DFT results

SnRh2Ti (space group #139)
functional: AM05
unit cell volume: 121.6 Å³
number of formula units Z: 2
volume per atom: 15.19 Å³

LiAu2ZnAl (space group P3m1)
functional: SevenNet-0 (machine-learned potential)
unit cell volume (5 atoms): 88.58 Å³

CuCo5 (space group #8)
functional: MACE-MPA-0 (machine-learned potential)
unit cell volume (12 atoms): 132.9 Å³

Al2Sc6CO (space group #225)
functional: HSE06
volume of the conventional unit cell (40 atoms): 695.6 Å³
volume per atom: 17.39 Å³

CaBa5 (space group #123)
functional: PBEsol
cell volume: 329.4 Å³
number of atoms in the cell: 6
volume per atom: 54.90 Å³

EuHCl (space group #129)
functional: PET-OMat-S (machine-learned potential)
unit-cell volume: 112.9 Å³
number of formula units Z: 2
volume per atom: 18.81 Å³

C18H10FeN4 (space group #2)
functional: r2SCAN+rVV10
unit cell volume: 705.5 Å³
number of formula units Z: 2

ThCa2Te4 (space group #65)
functional: r2SCAN+rVV10
unit cell volume: 509.0 Å³
number of atoms in the cell: 14